Computed values

Task: estimate the HSE06 result for Ba2ScSnO6 in Fm-3m.
Answer: calculated energy gap for one spin direction 6.55 eV

Task: estimate the HSE06 result for K2LiCu2Cl6 in C2/m.
Answer: calculated energy gap for one spin direction 5.28 eV

Q: What does HSE06 give for Sr3Fe2ZrO9 in P-3m1?
A: The calculated energy gap for one spin direction is 2.54 eV.

Task: estimate the HSE06 result for Sr3Nb2MoO9 in P-3m1.
Answer: calculated energy gap for one spin direction 1.54 eV

Task: estimate the HSE06 result for Sr2NiO3F in I4mm.
Answer: calculated energy gap for one spin direction 2.51 eV

Task: estimate the HSE06 result for Cs3KHg2F9 in P-3m1.
Answer: calculated energy gap for one spin direction 4.50 eV

Task: estimate the HSE06 result for KHg2F7 in Cmmm.
Answer: calculated energy gap for one spin direction 4.47 eV

Task: estimate the HSE06 result for Ni4Pd2O9 in P-3c1.
Answer: calculated energy gap for one spin direction 3.13 eV